Computed values

| formula | space group | functional | volume of the unit cell (8 atoms) [Å³] | volume per atom [Å³] |
|---|---|---|---|---|
| ordered Sc₀.₂₅In₀.₇₅N | #156 | SevenNet-l3i5+D3(BJ) (machine-learned potential) | 122.7 | 15.34 |